{"compound": "Sc2B", "space_group": "Pmmm", "method": "DFT-r2SCAN", "unit cell volume (12 atoms) [Å³]": 209.6}
{"compound": "monoclinic SnSi₂Te₆", "space_group": "C2/c, no. 15", "method": "r2SCAN+rVV10", "unit cell volume [Å³]": 1164, "number of formula units Z": 4, "volume per atom [Å³]": 32.33}
{"compound": "cubic In₄AsP₃", "space_group": "P-43m, no. 215", "method": "SevenNet-0 (machine-learned potential)", "unit-cell volume [Å³]": 215.9, "number of formula units Z": 1}
{"compound": "hexagonal CdZnSe₂", "space_group": "P6₃mc, no. 186", "method": "Stillinger-Weber (force field)", "unit cell volume [Å³]": 200.6, "number of atoms in the cell": 8, "volume per atom [Å³]": 25.08}
{"compound": "C12H15N7O2", "space_group": "P21/m", "method": "r2SCAN+rVV10", "cell volume V (Z = 2) [Å³]": 615.6}
{"compound": "tetragonal PdMg", "space_group": "P4/mmm, no. 123", "method": "DFT-r2SCAN", "unit-cell volume (2 atoms) [Å³]": 31.25, "volume per atom [Å³]": 15.63}
{"compound": "tetragonal sulfur", "space_group": "I4/mmm, no. 139", "method": "DFT (LDA)", "volume of the conventional unit cell [Å³]": 79.87, "number of atoms in the cell": 4}
{"compound": "orthorhombic Si₂GeO₆", "space_group": "C222, no. 21", "method": "r2SCAN+D3(BJ)", "volume of the unit cell (18 atoms) [Å³]": 259.5, "volume per atom [Å³]": 14.42}
{"compound": "TaSiCSn", "space_group": "P3m1", "method": "DFT (LDA)", "cell volume V [Å³]": 192.4, "number of atoms in the cell": 12}
{"compound": "trigonal Cd₃MnS₄", "space_group": "P3m1, no. 156", "method": "r2SCAN+rVV10", "unit cell volume [Å³]": 192.8, "number of formula units Z": 1, "volume per atom [Å³]": 24.10}
{"compound": "tetragonal Ca₃GeO₅", "space_group": "P4/ncc, no. 130", "method": "r2SCAN+rVV10", "conventional cell volume (Z = 4) [Å³]": 505.8}
{"compound": "HfSiO4", "space_group": "P-6m2", "method": "WC", "remark": "doubtful: the pseudopotential, basis or grid may have caused an error", "volume of the unit cell (Z = 2) [Å³]": 279.7}
{"compound": "tetragonal CrFeAl₂Ge₂", "space_group": "P-4m2, no. 115", "method": "PET-OMat-S (machine-learned potential)", "volume of the conventional unit cell [Å³]": 89.96, "number of formula units Z": 1, "volume per atom [Å³]": 14.99}
{"compound": "Mg6Sn5Bi", "space_group": "Immm", "method": "DFT-r2SCAN", "unit-cell volume [Å³]": 576.9, "number of formula units Z": 2, "volume per atom [Å³]": 24.04}
{"compound": "orthorhombic Hf₅SbTe₄", "space_group": "Amm2, no. 38", "method": "rev-vdW-DF2", "cell volume V (20 atoms) [Å³]": 467.0}
{"compound": "monoclinic HfTc₂O₆", "space_group": "C2/m, no. 12", "method": "DFT-r2SCAN", "volume of the unit cell [Å³]": 203.4, "number of atoms in the cell": 18}
{"compound": "CuPt-ordered Ga₂PAs", "space_group": "R3m, no. 160", "method": "GFN1-xTB (tight binding)", "unit-cell volume (hexagonal axes) [Å³]": 277.9, "number of atoms in the cell": 12}
{"compound": "2H-CuInO2", "space_group": "P63/mmc", "method": "MACE-MPA-0 (machine-learned potential)", "volume of the unit cell (Z = 2) [Å³]": 115.2}
{"compound": "tetragonal Fe₂TlSe₂", "space_group": "I4/mmm, no. 139", "method": "PET-OMat-S (machine-learned potential)", "cell volume V [Å³]": 209.3, "number of atoms in the cell": 10}
{"compound": "FeCoSn2", "space_group": "P6/mmm", "method": "DFT-PBE", "volume of the unit cell [Å³]": 210.8, "number of atoms in the cell": 12, "volume per atom [Å³]": 17.57}
{"compound": "monoclinic Pb₅ZnSe₆", "space_group": "C2/m, no. 12", "method": "DFT-PBEsol", "conventional cell volume [Å³]": 640.8, "number of atoms in the cell": 24}
{"compound": "cubic PdIn", "space_group": "P2₁3, no. 198", "method": "DFT-r2SCAN", "unit cell volume [Å³]": 143.0, "number of atoms in the cell": 8}
{"compound": "tetragonal Mn₃Co₄Sn", "space_group": "P4/mmm, no. 123", "method": "DFT-r2SCAN", "cell volume (Z = 1) [Å³]": 99.34}
{"compound": "cubic europium(II,III) sulfide", "space_group": "I-43d, no. 220", "method": "DFT-r2SCAN", "volume of the unit cell [Å³]": 630.8, "number of formula units Z": 4, "volume per atom [Å³]": 22.53}